DFT results

1. YCuAgAl (F-43m): DFT-r2SCAN average Y Bader charge 1.61 e, average Cu Bader charge -0.85 e, average Ag Bader charge -1.12 e, average Al Bader charge 0.37 e
2. BiO6SbTi (P-31c): DFT-r2SCAN specific heat capacity at constant volume cV (T = 298 K) 0.361 kJ/(kg K)
3. fluorite uranium dioxide: r2SCAN+U highest spin moment in any atom-centred sphere 1.70 μB [expt.: ordered moment = 1.8 μB (for U, neutron diffraction)]
4. sodium zinc manganese oxide Na4ZnMnO6 (C2): r2SCAN+U effective mass mn* for electrons 4° away from [101] 4.5 m₀, electron effective mass along [010] 4.9 m₀, effective mass mn* for electrons 7° away from [10−1] 16 m₀
5. In2Li2Se6Si (Cc): r2SCAN+rVV10 energy separation between the two highest valence bands 0.00 eV
6. ordered Si0.5Ge2.5Sb4 (Cc): DFT-r2SCAN average volume per atom 31.3 A^3/atom
7. GeMg2N4Si (I-4): GAM elastic constant C33 191.4 GPa, elastic constant C44 156.5 GPa, VRH Poisson's ratio 0.238, longitudinal wave speed cL in a polycrystal 8.716 km/s, polycrystalline shear wave velocity 5.109 km/s, Debye temperature from elastic wave velocities 750.2 K
8. palladium rhodium telluride PdRh2Te6 (P-31m): r2SCAN+rVV10 first-neighbor distance r(Rh–Te) 2.65 angstrom, first-neighbor distance r(Pd–Te) 2.71 angstrom